Computed values

When MgMnScO<sub>4</sub> in R3m, No. 160 is calculated with DFT-r2SCAN (remark: the magnetic order is undecided), the largest atomic magnetic moment is 3.09 μ_B and the magnetic polarization J is 0.00 T.